First-principles data

compound  space group  functional  convex hull distance ΔE_hull [meV atom⁻¹]  cohesion energy [eV per atom]  density [g/cm³]  formation enthalpy with spin-orbit coupling [eV per atom]
ZnAcRbTe3  P21/m  r2SCAN+rVV10  60  3.60  5.31  -1.286